Q: What does PBEsol give for Br6CsLiRbRh (No. 156) (-1.5% isotropic strain within the (11-20) plane)?
A: The V/N is 29.2 A^3/atom.

Q: What does r2SCAN give for GdIn7Pt2 (No. 139)?
A: The site magnetic moment (max.) is 7.18 Bohr magnetons, the saturation magnetisation μ_0M_s is 0.00 T, the Fermi-level spin polarization magnitude is 0.00 % and the energy change from FM to the most stable non-FM ordering is -14 meV per magnetic atom.